r2SCAN+rVV10 run on tetragonal CSe2 in I-42d, tetragonal finished: G-modulus = 35 GPa, tensile modulus = 86 GPa
r2SCAN with HSE06 band edges run on huntite-type YAl3(BO3)4, Eu incorporated on the Y sublattice finished: no. of unpaired e⁻ (charge 0) = 6, no. of unpaired e⁻ (charge -1) = 7
r²SCAN run on monoclinic HfO2 in P21/c, Ca on Hf's site next to interstitial H finished: (1-/3-) level relative to the valence band maximum = 3.77 eV
HSE06 run on triclinic K2H7P3O9 in P-1, triclinic, (001)-oriented surface, KO2 termination above K, from the bulk band edges finished: E_vac − E_CBM = -0.19 eV